HSE06 gives Ruddlesden–Popper Sr₃V₂O₇ in I4/mmm a volume of 12.4 Å³ per atom. HSEsol gives NaInSe₂ in R-3m an energy of formation of -0.94 eV per atom. r2SCAN predicts that Ni₁₅Cu₄Ga in P4/mmm has a mean Bader basin volume (Ni) of 10.8 Å³, a mean Bader basin volume (Cu) of 10.5 Å³ and a mean Bader basin volume (Ga) of 10.8 Å³. r2SCAN gives CrNb₉O₆ in P4mm a volume of 13.8 Å³ per atom. Eliashberg theory (on r2SCAN's linear response, with PBEsol's spin-orbit correction) gives Zr₆AuIn in F4₁32 (spin-orbit: if heavy) a coherence length without defects of 927 nm and a product of λ and the phonons' mean square energy in r2SCAN, with any correction for spin-orbit coupling of 103 meV². PBEsol predicts that ordered Al₂Sb₀.₅As₀.₅Bi in I-4 has an energy of formation of -0.07 eV per atom. OFR2 predicts that ScIrNiGe₂ in I-4m2 (cell parameters taken from ScCoNiGe₂) has a density of states within about 0.2 eV of the Fermi level of 0.616 states/eV per atom. r2SCAN predicts that the 99Ru Mössbauer spectrum of RuSb2O6 in P42/mnm has an isomer shift against Ru metal (Ru) of -0.80 mm/s, a quadrupole coupling (Ru) of -0.40 mm/s, a field gradient Vzz (Ru) of -5.12 ×10²¹ V/m² and a field gradient's asymmetry (Ru) of 0.17. r2SCAN+rVV10 gives P6₃/mmc V₂AlC(0001) grown on Cmcm Ta₃N₅(110) a shortest distance across of 1.89 Å and an interface dipole of 0.590 eV. HSE06 gives platinum contact on GaN, Pt(001)/GaN(0001), with silicon on the gallium site at the interface (1.42·10¹⁴ at./cm²) (remark: a nearly equal site gives another shift; a coarse k-mesh; a lone dopant may differ; an idealized interface; the same calculation in r2SCAN failed its lab check on Si and Ge) a shift of the electron barrier (doped less clean) of -0.79 eV. DD-RSH-CAM gives a Hᵢ center in ordered Hg₀.₂₅Cd₀.₇₅Te in I-42m a transition level above valence band (+1/-1) of 1.33 eV and a transition level below conduction band (+1/-1) of 0.14 eV. r2SCAN+rVV10 with HSE06 band edges predicts that a film of Pnma GaO₂H(100) on Fd-3m Si(100) has a valence offset (film less substrate) of -3.62 eV and a conduction offset (film less substrate) of 0.789 eV. r2SCAN+U gives Co₂Pd₂O₇ in Fd-3m (evaluated at temperature T = 300 K) a cubic forces at classical thermal displacements percent of harmonic of 13, a four phonon percent of heat carrying phonons scattering of 6 and a tunnelling percent of conductivity of 10. HSE06+D3 gives CHN in I4mm (at p = 4 GPa) a theoretical band gap of 7.67 eV. r2SCAN gives Ca₂CrN₃ in P-1 (evaluated at temperature T = 600 K) a lattice thermal conductivity of 3.2 W/(m K), an isotopically pure lattice thermal conductivity of 3.2 W/(m K), a lattice thermal conductivity in 100 nm grains of 2.7 W/(m K), a lattice thermal diffusivity of 1.1 mm²/s, an isochoric heat capacity of 2.80 MJ/(m³ K) and a heat capacity weighted anharmonic linewidth percent of frequency of 3.9. In the lab, Ga2.5As1.5Se1.5 (alloy, sphalerite, F-43m) shows a band gap of 1.6 eV (conductivity and Hall vs temperature). HSE06 predicts that Ga₅As₃Se₃ in Pmm2 has a theoretical band gap of 1.45 eV.